DFT results

a-La–O (40 at.% La and 60 at.% O), fluorine interstitial, site-averaged, E<sub>F</sub> at the VBM, chemical potential referenced to molecular F<sub>2</sub>
functional: r²SCAN
remark: the same calculation in HSE06 failed its lab check; a learned potential made the glass
formation energy in charge state 0: -2.77 eV
formation energy in charge state -1: -2.62 eV

a-Zn–Sn–O (20 at.% Zn, 20 at.% Sn and 60 at.% O), gallium atom occupying a zinc site, averaged over sites, E<sub>F</sub> = E<sub>VBM</sub>, μ_Ga from α-Ga, μ_Zn from hcp Zn
functional: r²SCAN
remark: the same calculation in HSE06 failed its lab check; a learned potential made the glass; only 1 of 6 sites gave a value
formation energy in charge state -1: 1.61 eV